{"formula": "WSe3", "sg": "Im-3, cubic", "xc": "MACE-MPA-0 (machine-learned potential)", "lowest zone-center optical phonon frequency (negative if imaginary) [1/cm]": 48.62}
{"formula": "TiTe2", "sg": "Fd-3m", "xc": "DFT-LDA", "lowest zone-center optical phonon frequency (negative if imaginary) [1/cm]": 77.90}
{"formula": "NiBaGe", "sg": "P4/nmm, tetragonal", "xc": "DFT (PBEsol)", "lowest zone-center optical phonon frequency (negative if imaginary) [1/cm]": 49.27, "ab-plane electron-phonon resistivity at 300 K [μΩ-cm]": 35.55, "phonon resistivity ρ_ph parallel to c at T = 300 K [μΩ-cm]": 136.7, "electron-phonon coupling constant λ": 0.422, "electron mean free path at 300 K [nm]": 4.578}
{"formula": "SnBi2CaO6", "sg": "R3, rhombohedral", "xc": "HSE06 hybrid DFT", "lowest zone-center optical phonon frequency (negative if imaginary) [1/cm]": 77.05}
{"formula": "PbSnAs2", "sg": "I-42d", "case": "on the lattice of CdSnAs2", "xc": "r2SCAN meta-GGA", "lowest zone-center optical phonon frequency (negative if imaginary) [1/cm]": -63.50}
{"formula": "RhIrMo2", "sg": "P4/mmm, tetragonal", "case": "(001) biaxial strain, ε = +1.6%", "xc": "HSE06 hybrid DFT", "lowest zone-center optical phonon frequency (negative if imaginary) [1/cm]": 120.8}
{"formula": "Sc2SbSe", "sg": "P4/mmm, tetragonal", "case": "using the In2SbSe cell parameters", "xc": "r2SCAN meta-GGA", "lowest zone-center optical phonon frequency (negative if imaginary) [1/cm]": 47.61}
{"formula": "In2CuSrGe", "sg": "I4mm, tetragonal", "xc": "r2SCAN meta-GGA", "lowest zone-center optical phonon frequency (negative if imaginary) [1/cm]": 78.75}
{"formula": "ZrHf2N", "sg": "P4/nmm", "xc": "DFT (PBEsol)", "lowest zone-center optical phonon frequency (negative if imaginary) [1/cm]": 62.26}
{"formula": "V2WMo", "sg": "Fm-3m", "case": "at 3 GPa", "xc": "HSE06 hybrid DFT", "lowest zone-center optical phonon frequency (negative if imaginary) [1/cm]": 189.0}
{"formula": "Au5Pd", "sg": "P4/mmm", "xc": "DFT (PBEsol)", "lowest zone-center optical phonon frequency (negative if imaginary) [1/cm]": 42.97}
{"formula": "AuZn2AlTe4", "sg": "I-42m", "case": "on the lattice of AgZn2AlTe4", "xc": "PET-OMat-S (machine-learned potential)", "lowest zone-center optical phonon frequency (negative if imaginary) [1/cm]": 29.11}
{"formula": "Na2POF5", "sg": "Imm2, orthorhombic", "xc": "SevenNet-0 (machine-learned potential)", "lowest zone-center optical phonon frequency (negative if imaginary) [1/cm]": -67.77}
{"formula": "HRhO2", "sg": "Pmn21", "xc": "HSE06+D3(BJ)", "lowest zone-center optical phonon frequency (negative if imaginary) [1/cm]": 176.5}
{"formula": "Sn2PbSrO6", "sg": "R3, rhombohedral", "case": "-1.6% uniaxial deformation along [0001]", "xc": "DFT (PBEsol)", "lowest zone-center optical phonon frequency (negative if imaginary) [1/cm]": 90.68, "mean electronic dielectric constant ε_∞": 4.828, "isotropically averaged refractive index n(λ → ∞)": 2.197, "birefringence Δn (n_e − n_o)": -0.013}
{"formula": "HfZr2Rh6Ga3", "sg": "Immm", "case": "at 7.5 GPa", "xc": "DFT (PBEsol)", "lowest zone-center optical phonon frequency (negative if imaginary) [1/cm]": 104.5}
{"formula": "SnInAu", "sg": "P63mc, hexagonal", "xc": "PET-OMAD-S (machine-learned potential)", "lowest zone-center optical phonon frequency (negative if imaginary) [1/cm]": 35.48}
{"formula": "Tl2SCl6", "sg": "Immm, orthorhombic", "xc": "r2SCAN meta-GGA", "lowest zone-center optical phonon frequency (negative if imaginary) [1/cm]": 29.72}
{"formula": "Ru3Ti", "sg": "Pm-3m, cubic", "xc": "DFT (PBEsol)", "lowest zone-center optical phonon frequency (negative if imaginary) [1/cm]": 140.6}
{"formula": "Ba2Co2Zn", "sg": "R-3m", "xc": "SevenNet-0 (machine-learned potential)", "remark": "doubtful: it relaxed to a cell whose proportions differ from the given one's by over 8%", "lowest zone-center optical phonon frequency (negative if imaginary) [1/cm]": 34.88}
{"formula": "GeF4", "sg": "I-43m, cubic", "xc": "PBEsol+D3(BJ)", "lowest zone-center optical phonon frequency (negative if imaginary) [1/cm]": 122.6}
{"formula": "Sc6BiAs2Se3", "sg": "C2/m", "xc": "DFT (PBEsol)", "lowest zone-center optical phonon frequency (negative if imaginary) [1/cm]": 58.11}
{"formula": "AuCN", "sg": "P6mm", "xc": "sX-LDA", "lowest zone-center optical phonon frequency (negative if imaginary) [1/cm]": 221.9}
{"formula": "PdPtHf4", "sg": "P4/mmm, tetragonal", "xc": "DFT (PBEsol)", "lowest zone-center optical phonon frequency (negative if imaginary) [1/cm]": 62.34}
{"formula": "HfCu2Na2Te4", "sg": "C2/m, monoclinic", "xc": "DFT (PBEsol)", "lowest zone-center optical phonon frequency (negative if imaginary) [1/cm]": 23.71}
{"formula": "Ag3Sb", "sg": "Pmmn", "xc": "vdW-DF-cx", "lowest zone-center optical phonon frequency (negative if imaginary) [1/cm]": 48.86}
{"formula": "inverse Heusler GaFeMn2", "sg": "F-43m, cubic", "xc": "r2SCAN meta-GGA", "remark": "doubtful", "lowest zone-center optical phonon frequency (negative if imaginary) [1/cm]": 187.5}
{"formula": "GaIn4P2As3", "sg": "Imm2", "case": "+3% biaxial strain in the (001) plane, other dimensions held", "xc": "r2SCAN meta-GGA", "lowest zone-center optical phonon frequency (negative if imaginary) [1/cm]": 48.79}
{"formula": "AlScBeSe4", "sg": "I-4, tetragonal", "xc": "r2SCAN meta-GGA", "lowest zone-center optical phonon frequency (negative if imaginary) [1/cm]": 76.16, "mean electronic dielectric constant ε_∞": 5.626, "isotropically averaged refractive index n(λ → ∞)": 2.372, "birefringence Δn (n_e − n_o)": -0.053}
{"formula": "Zn5MgS2Se4", "sg": "Cm, monoclinic", "case": "-0.5% uniaxial deformation along [001]", "xc": "DFT (PBEsol)", "lowest zone-center optical phonon frequency (negative if imaginary) [1/cm]": 47.49, "mean electronic dielectric constant ε_∞": 6.430, "isotropically averaged refractive index n(λ → ∞)": 2.536}
{"formula": "Zn2AuZr3", "sg": "P4/mmm, tetragonal", "xc": "r2SCAN meta-GGA", "lowest zone-center optical phonon frequency (negative if imaginary) [1/cm]": 61.57}
{"formula": "NiYP", "sg": "P63/mmc, hexagonal", "xc": "HSE06 hybrid DFT", "lowest zone-center optical phonon frequency (negative if imaginary) [1/cm]": 126.9}